Formula, Symmetry, Case, Theory, Remark, Result
Y4TiSi2O9F6, Cmcm, "neutral fluorine vacancy (V_F), Wyckoff position 4c at (0, 0.3, 0.25), F-rich limit", r²SCAN, -, unrelaxed E_form 5.76 eV
In4SnS4, Pa-3, "neutral In vacancy, site 24d at 0.03 0.57 0.73, In-rich", r2SCAN+rVV10, -, unrelaxed E_form 4.73 eV
Ba5Al5Sn, P-6m2, "neutral aluminum vacancy (V_Al), 2g (0, 0, 0.33), aluminum-rich growth", r²SCAN, -, unrelaxed E_form 1.28 eV
SrCu2O4, I4_1/a, "neutral copper vacancy (V_Cu), copper chemical potential at its upper limit", r²SCAN, -, unrelaxed E_form 5.93 eV; change in total magnetic moment 0.9 μ_B
orthorhombic zinc germanium nitride, Pna2_1, "neutral zinc vacancy (V_Zn), zinc chemical potential at its upper limit", r²SCAN, -, unrelaxed E_form 5.76 eV; change in total magnetic moment 2 μ_B
Hg2ZnS3, P3m1, "neutral S vacancy, site 1a at 0 0 0.25, S-rich", r²SCAN, -, unrelaxed E_form 2.00 eV; change in total magnetic moment 0.0 μ_B
Sr3Pt2In2, Pbcm, "neutral indium vacancy (V_In), Wyck. 4d, frac. coords [0.36, 0.9, 0.25], In-rich regime", r²SCAN, -, unrelaxed E_form 1.89 eV; change in total magnetic moment 0.0 μ_B
Y3Mg3PdGa2, P-62m, "neutral palladium vacancy (V_Pd), palladium chemical potential at its upper limit", r²SCAN, -, unrelaxed E_form 2.61 eV
lanthanum zirconate pyrochlore, -, "neutral zirconium vacancy (V_Zr), zirconium chemical potential at its upper limit", r²SCAN, -, unrelaxed E_form 18.88 eV; change in total magnetic moment 2 μ_B
alpha-BaZn2As2, Pnma, "neutral Ba vacancy, Ba-rich", r²SCAN, -, unrelaxed E_form 4.05 eV; change in total magnetic moment 0.0 μ_B
double perovskite strontium copper tellurate, -, "neutral strontium vacancy (V_Sr), strontium chemical potential at its upper limit", r²SCAN, -, unrelaxed E_form 9.77 eV; change in total magnetic moment 0.0 μ_B
AlSiCN, P3m1, "neutral aluminum vacancy (V_Al), aluminum chemical potential at its upper limit", r²SCAN, -, unrelaxed E_form 9.06 eV; change in total magnetic moment 3 μ_B
Sn6SiO8, P6_3mc, "neutral silicon vacancy (V_Si), silicon chemical potential at its upper limit", r²SCAN, "Another defect let the crystal relax to a form that is 5 meV per atom lower, so the crystal is unstable at 0 K", unrelaxed E_form 14.87 eV; change in total magnetic moment 4 μ_B
Nb14S5, Pnma, "neutral sulfur vacancy (V_S), Wyckoff position 4c at (0.29, 0.25, 0.08), S-rich limit", r²SCAN, -, unrelaxed E_form 3.47 eV; change in total magnetic moment 0.0 μ_B
CaY2O4, Fd-3m, "neutral Ca vacancy, Ca-rich", r²SCAN, -, unrelaxed E_form 11.01 eV; change in total magnetic moment 2 μ_B
Ba4Ir6O19, I23, "neutral iridium vacancy (V_Ir), iridium chemical potential at its upper limit", r²SCAN, -, unrelaxed E_form 7.35 eV; change in total magnetic moment 4.4 μ_B
Y2FeIr4Ge3, P-4m2, "neutral germanium vacancy (V_Ge), 1b site (0.5, 0.5, 0), under Ge-rich conditions", r²SCAN, -, unrelaxed E_form 2.64 eV; change in total magnetic moment 0.0 μ_B
digallium pentatelluride, I4/m, "neutral tellurium vacancy (V_Te), under Te-rich growth conditions, 2a site at x = 0, y = 0, z = 0", r2SCAN+rVV10, -, unrelaxed E_form 1.84 eV
YIr4B4, P42/n, "neutral Y vacancy, Y-rich", r²SCAN, -, unrelaxed E_form 4.74 eV; change in total magnetic moment 0.0 μ_B
BaCu2Se2, Pnma, "neutral copper vacancy (V_Cu), Wyckoff position 4c at (0.08, 0.25, 0.46), Cu-rich limit", r²SCAN, -, unrelaxed E_form -0.12 eV
orthorhombic dicalcium germanide, -, "neutral calcium vacancy (V_Ca), Wyckoff position 4c at (0.15, 0.25, 0.58), Ca-rich limit", r²SCAN, -, unrelaxed E_form 2.95 eV; change in total magnetic moment 0.0 μ_B
Sc3NiC4, Immm, "neutral C vacancy, C-rich", r²SCAN, -, unrelaxed E_form 1.98 eV; change in total magnetic moment 0.0 μ_B
CaIrO4, P21, "neutral Ir vacancy, Ir-rich", r²SCAN, -, unrelaxed E_form 10.49 eV; change in total magnetic moment 1.5 μ_B
CoGa3, P4_2/mnm, "neutral cobalt vacancy (V_Co), cobalt chemical potential at its upper limit", r²SCAN, -, unrelaxed E_form 1.70 eV; change in total magnetic moment 0.0 μ_B
Zr5Ga2C3, R-3m, "neutral gallium vacancy (V_Ga), gallium chemical potential at its upper limit", r²SCAN, -, unrelaxed E_form 2.64 eV; change in total magnetic moment 0.1 μ_B
Hf6NiSb2, P-62m, "neutral hafnium vacancy (V_Hf), Wyck. 3f, frac. coords [0.4, 0, 0], Hf-rich regime", r²SCAN, -, unrelaxed E_form 2.87 eV; change in total magnetic moment 0.0 μ_B
AgHg2AlS4, I-42m, "neutral sulfur vacancy (V_S), sulfur chemical potential at its upper limit", r²SCAN, -, unrelaxed E_form 3.47 eV; change in total magnetic moment 0.0 μ_B
NaGeTaO5, C2/c, "neutral germanium vacancy (V_Ge), germanium chemical potential at its upper limit", r²SCAN, -, unrelaxed E_form 12.19 eV; change in total magnetic moment 2 μ_B
tetragonal MnFeAs, P4/nmm, "neutral Mn vacancy, Mn-rich", r²SCAN, -, unrelaxed E_form 0.37 eV; change in total magnetic moment -4.1 μ_B
CuNbTe2, P2_1/m, "neutral copper vacancy (V_Cu), copper chemical potential at its upper limit", r²SCAN, -, unrelaxed E_form 0.09 eV; change in total magnetic moment 0.0 μ_B
W3Mo, Fm-3m, "neutral Mo vacancy, Mo-rich", r²SCAN, -, unrelaxed E_form 3.52 eV; change in total magnetic moment 0.0 μ_B
Ga7AlP8, F-43m, "neutral gallium vacancy (V_Ga), under Ga-rich growth conditions, 4a site at x = 0, y = 0, z = 0", r²SCAN, -, unrelaxed E_form 5.02 eV